optB88-vdW gives TiSnS4 (space group P-3m1, no. 164) a unit cell volume (6 atoms) of 128.4 Å³.

r2SCAN meta-GGA predicts that SrMnAlIn2 (space group P4/mmm, no. 123) (remark: not the ground state; doubtful) has a unit cell volume of 118.9 Å³, a number of atoms in the cell of 5 and a volume per atom of 23.78 Å³.

PET-OMat-S (machine-learned potential) gives Pd3In (space group Pm-3m, no. 221) a unit cell volume (4 atoms) of 65.78 Å³ and a volume per atom of 16.45 Å³.

r2SCAN meta-GGA predicts that C-type GaP3O9 has a unit cell volume (Z = 12) of 1844 Å³ and a volume per atom of 11.82 Å³.

r2SCAN meta-GGA predicts that BaSrHfTiO6 (space group Pmmm, no. 47) has a unit cell volume (10 atoms) of 132.5 Å³ and a volume per atom of 13.25 Å³.

DFT (PBEsol) predicts that La2NiZnB (space group P4/mmm, no. 123) has a unit cell volume (5 atoms) of 107.9 Å³ and a volume per atom of 21.59 Å³.

PET-OMAD-S (machine-learned potential) predicts that LiMg2Tl (space group Fm-3m, no. 225) has a unit cell volume of 328.3 Å³, a number of formula units Z of 4 and a volume per atom of 20.52 Å³.

DFT (PBEsol) predicts that Cd8SeS3Te4 (space group C2) has a unit cell volume of 947.5 Å³, a number of atoms in the cell of 32 and a volume per atom of 29.61 Å³.

DFT (PBE) gives Si2GeC (space group P-4m2, no. 115) a unit cell volume of 61.12 Å³ and a number of atoms in the cell of 4.

DFT (PBEsol) gives Fe5Co2Sn (space group I4/mmm, no. 139) a unit cell volume (Z = 2) of 192.3 Å³ and a volume per atom of 12.02 Å³.

DFT (PBE) gives Zn2CdS3 (space group Cmc21) a unit cell volume of 527.4 Å³, a number of formula units Z of 4 and a volume per atom of 21.98 Å³.

r2SCAN meta-GGA predicts that CsVSSe2 (space group P-1) has a unit cell volume (10 atoms) of 300.4 Å³.

HSE03 gives SrCuSn (space group P63/mmc) a unit cell volume (6 atoms) of 166.4 Å³.

DFT (PBE) gives Mg2Cu3Zn (space group R-3m) a unit cell volume (hexagonal axes, Z = 3) of 269.5 Å³.

HSE06 hybrid DFT predicts that YMgAsO (space group P4/nmm) has a unit cell volume of 146.3 Å³ and a number of formula units Z of 2.

HSE06 hybrid DFT gives Mg5S3SeTe (space group Imm2, no. 44) a unit cell volume of 507.2 Å³, a number of formula units Z of 2 and a volume per atom of 25.36 Å³.

DFT (PBEsol) predicts that Hf4P5 (space group I4/m, no. 87) has a unit cell volume (18 atoms) of 341.2 Å³ and a volume per atom of 18.95 Å³.

DFT-LDA predicts that CdMg4ZnSe6 (space group P3m1, no. 156) has a unit cell volume of 299.6 Å³, a number of atoms in the cell of 12 and a volume per atom of 24.97 Å³.

DFT (PBEsol) predicts that Ca3La6BC2Pb3 (space group C2/m, no. 12) has a unit cell volume of 812.1 Å³ and a number of atoms in the cell of 30.

DFT (PBEsol) gives NaAlSiSe4 (space group I-4, no. 82) a unit cell volume (Z = 2) of 357.4 Å³.

DFT (PBEsol) gives IrPtGe2Si2 (space group R-3m) a unit cell volume (hexagonal axes, 18 atoms) of 297.9 Å³.

HSE06 hybrid DFT gives Sr2Ni3 (space group Immm) a unit cell volume (10 atoms) of 205.9 Å³.

HSE06 hybrid DFT predicts that BaSrRu2Rh4In8 (space group P2/m, no. 10) has a unit cell volume of 351.5 Å³ and a number of atoms in the cell of 16.

r2SCAN meta-GGA gives Co5Ge3 (space group P-62m, no. 189) a unit cell volume of 198.4 Å³ and a number of formula units Z of 2.

r2SCAN meta-GGA predicts that Y4GaN5 (space group Cmcm) has a unit cell volume of 572.8 Å³ and a number of atoms in the cell of 40.

r2SCAN+D4 gives Bi2Sb2Se3 (space group R-3m, no. 166) a unit cell volume (hexagonal axes) of 646.2 Å³ and a number of atoms in the cell of 21.

MS2 gives Ti6C (space group P-31m, no. 162) a unit cell volume of 109.9 Å³ and a number of atoms in the cell of 7.

EAM (force field) predicts that Ta2Ti3 (space group C2/m, no. 12) has a unit cell volume (Z = 2) of 178.7 Å³.

PET-OMAD-S (machine-learned potential) gives TiMo5 (space group P2/m, no. 10) a unit cell volume (Z = 1) of 91.76 Å³.

DFT (PBE) predicts that L10 CoPt has a unit cell volume (Z = 1) of 27.04 Å³.

r2SCAN meta-GGA predicts that Ba3SSe2 (space group P-3m1) has a unit cell volume (6 atoms) of 212.7 Å³ and a volume per atom of 35.45 Å³.

rigid-ion Morse (force field) predicts that Sc2Ti2O7 (space group C2/m, no. 12) has a unit cell volume of 290.7 Å³ and a number of atoms in the cell of 22.